Simulation summary

crystal, symmetry, method, remark, result
CaMnZnP2, P2/m, r²SCAN, -, net moment per formula unit 0.00 μB
orthorhombic Mo₂O₇Zr, Pnna, r²SCAN+rVV10, the magnetic order is undecided, total magnetic moment 0.82 μB per formula unit
tetragonal AlHf₄Os₅, P4/mmm, r²SCAN, -, magnetic moment per formula unit 0.00 μB
monoclinic O₄PdSe, C2/c, r²SCAN+U, -, total spin moment per formula unit 0.00 μB
monoclinic CuMoO₄, P2₁/c, r²SCAN+U, -, net magnetic moment 0.00 μB/formula unit
hexagonal CMn₂Os₃, P6̄m2, r²SCAN, -, net magnetic moment per formula unit 0.00 μB
LiCu2P, Cmcm, r²SCAN, -, magnetic moment per formula unit 0.00 μB
orthorhombic NTiY, Cmm2, r²SCAN, -, total magnetic moment per formula unit 0.11 μB
orthorhombic Al₄CoRu₅TiW, Pmm2, r²SCAN, -, net moment 0.17 μB per formula unit
monoclinic Fe₂GaPd₈, C2/m, PBEsol+SOC, another spin order may be lower, magnetic moment per formula unit 7.86 μB
tetragonal BCu₂InSe₄, I4̄, r²SCANh, -, magnetic moment 0.00 μB/formula unit
triclinic ClCrO₄Sc, P1̄, r²SCAN, -, magnetic moment 0.00 μB/formula unit
tetragonal Co₂Ga₂Ir₂MnZn, P4mm, optB88-vdW, another spin order may be lower, magnetic moment 4.13 μB/formula unit
YSi2N3, Cmcm, r²SCAN, -, net magnetic moment 0.00 μB/formula unit
MnPd, P4/mmm, GGA-PBEsol, not the ground state, total spin moment 4.32 μB/formula unit
rhombohedral CaO₃Pt, R3̄, r²SCAN+rVV10, -, magnetic moment 0.00 μB/formula unit
NaZn2InTe4, Pmn21, r²SCAN, -, net magnetic moment per formula unit 0.00 μB
monoclinic IrNaO₆Sr₂, P2₁/c, r²SCAN, -, total magnetic moment 0.00 μB/formula unit
CaBeF4, I41/amd, r²SCAN, -, magnetic moment 0.00 μB per formula unit
triclinic LaO₈Sr₃Ti₂, P1, r²SCAN+U, -, total spin moment 0.00 μB/formula unit
trigonal CdCu₃O₆Zn₂, P3m1, GGA-PBEsol, -, net moment 0.00 μB/formula unit
orthorhombic Cu₂NaO₃, Cmmm, r²SCAN, -, net magnetic moment per formula unit 0.00 μB
perovskite-type BNdRh₃, -, WC, -, net moment per formula unit 2.49 μB
Li2MgGeO4, Pc, r²SCAN, -, net moment 0.00 μB per formula unit
tetragonal As₂Ba₃Cr₂O₅Sc₂, I4/mmm, r²SCAN, -, magnetic moment per formula unit 0.00 μB
triclinic Ba₂Cr₂O₈Sr, P1, r²SCAN+U, -, net moment per formula unit 2.00 μB
orthorhombic O₄TiV, Imm2, r²SCAN, -, total magnetic moment 1.00 μB/formula unit
orthorhombic SnTe₄Zr, Cmc2₁, r²SCAN+rVV10, -, net moment 0.00 μB/formula unit
La2SnTe, I41/amd, HSE, -, magnetic moment 0.00 μB/formula unit
CaRhSi2, Cmcm, r²SCAN, -, magnetic moment per formula unit 0.00 μB
hexagonal Co₅Zr, P6/mmm, HSEsol, -, total magnetic moment per formula unit 7.94 μB
In2Ti2O7, Fd-3m, r²SCANh, -, net moment per formula unit 0.00 μB